First-principles data

We ran TM on orthorhombic Co$_{7}$LiCu$_{4}$ [Pmm2, #25] (remark: another spin order may be lower) and found that its magnetic moment per formula unit is 11.09 μB.
We ran r2SCAN+rVV10 on triclinic PdIrSe$_{6}$ [P$\bar{1}$, #2] and found that its magnetic moment per formula unit is 0.00 μB.
We ran r²SCAN on monoclinic Ba(OH)$_{2}$·H$_{2}$O [Cm, #8] and found that its magnetic moment per formula unit is 0.00 μB.
When orthorhombic vanadium ditelluride [Pnnm, #58] is calculated with r2SCAN+rVV10, the magnetic moment per formula unit is 0.00 μB.
When Pd3Tl2S2 [R-3m] is calculated with r²SCAN, the magnetic moment per formula unit is 0.00 μB.
We ran r²SCAN on monoclinic LiZnB$_{3}$C$_{3}$ [C2/m, #12] and found that its magnetic moment per formula unit is 0.00 μB.
When InCl3 [C2/m] is calculated with rev-vdW-DF2, the magnetic moment per formula unit is 0.00 μB.
When tetragonal BaZnSi [I4$_{1}$md, #109] is calculated with PBE, the magnetic moment per formula unit is 0.00 μB.
When orthorhombic Ti$_{4}$CO$_{2}$ [Pnma, #62] is calculated with r2SCAN+rVV10, the magnetic moment per formula unit is 0.00 μB.
When cubic WRu [Pm$\bar{3}$m, #221] is calculated with HSE06 (remark: doubtful; another spin order may be lower), the magnetic moment per formula unit is 1.40 μB.
When scheelite gadolinium niobate is calculated with N12 (remark: other calculations of this phase find no net moment), the magnetic moment per formula unit is 7.00 μB.
When orthorhombic (SCl$_{2}$)(Br$_{2}$) [Pmmn, #59] is calculated with r2SCAN+rVV10, the magnetic moment per formula unit is 0.00 μB.
We ran HSE06+D3 on In(SeO4)(OH) [P21/c] and found that its magnetic moment per formula unit is 0.00 μB.
We ran PBE on cubic perovskite potassium magnesium trifluoride and found that its magnetic moment per formula unit is 0.00 μB.
When Ruddlesden–Popper K$_{2}$SrTa$_{2}$O$_{7}$ is calculated with PBE, the magnetic moment per formula unit is 0.00 μB.
When orthorhombic ZrFeP [Pnma, #62] is calculated with PBEsol, the magnetic moment per formula unit is 0.00 μB.